- MnPd4PtP (space group P4/mmm, no. 123): DFT-r2SCAN plasma frequency ωp 4.54 eV, r.m.s. Fermi speed 6.71 ×10⁵ m/s, figure of merit ρ0λ 16.9 ×10⁻¹⁶ Ω m², minimum plasma frequency 4.37 eV, largest principal value of ωp 4.86 eV, electrical resistivity times electron mean free path (ρ·λ) for transport along the best axis 14.3 ×10⁻¹⁶ Ω m²